Compound, Space group, Method, Remark, Result
Nb2ZnN, P63/mmc, PBEsol, -, volume of the conventional unit cell (8 atoms) 111.4 Å³
NbCo2Al, "P4/mmm, #123", PBE, -, volume of the conventional unit cell (Z = 1) 51.38 Å³; volume per atom 12.85 Å³
InGa3AlAs3Sb2, "Cm, #8", MACE-MPA-0+D3(BJ) (machine-learned potential), -, volume of the conventional unit cell 1043 Å³; number of formula units Z 4; volume per atom 26.08 Å³
ScZrSe3, P-6c2, r2SCAN, -, volume of the conventional unit cell 243.7 Å³; number of formula units Z 2
Mg4Pt2GaSi, "P-6m2, #187", r2SCAN-L, -, volume of the conventional unit cell (8 atoms) 138.0 Å³
PtS2, "P-3m1, #164", MACE-MPA-0+D3(BJ) (machine-learned potential), doubtful: it relaxed to a cell whose proportions differ from the given one's by over 8%, volume of the conventional unit cell 54.80 Å³; number of atoms in the cell 3
Cd2STe, "P3m1, #156", Stillinger-Weber (force field), -, volume of the conventional unit cell 116.5 Å³; number of formula units Z 1
Li2NaAs, "Fm-3m, #225", LDA, -, volume of the conventional unit cell 245.9 Å³; number of atoms in the cell 16
MnHfSb2, "P-3m1, #164", PBEsol, -, volume of the conventional unit cell (4 atoms) 85.34 Å³; volume per atom 21.33 Å³
Co2Be3, "R-3m, #166", r2SCAN, -, volume of the conventional unit cell (hexagonal axes) 129.5 Å³; number of formula units Z 3
WGeSi2O8, Pmmm, PET-OMat-S (machine-learned potential), -, volume of the conventional unit cell (Z = 1) 115.8 Å³
PrRh4Ga, "P6/mmm, #191", PBEsol, -, volume of the conventional unit cell (Z = 2) 202.6 Å³
EuAgBi, "P63mc, #186", r2SCAN, -, volume of the conventional unit cell (Z = 2) 167.9 Å³
low cristobalite (SiO2), -, PET-MAD-S 1.6 (machine-learned potential), -, volume of the conventional unit cell (Z = 4) 172.4 Å³
Li2GaAlSe4, I-4, HSE06, -, volume of the conventional unit cell 375.2 Å³; number of formula units Z 2
Sr4MgZnSb2As2, "Cm, #8", MACE-MPA-0+D3(BJ) (machine-learned potential), -, volume of the conventional unit cell 587.6 Å³; number of formula units Z 2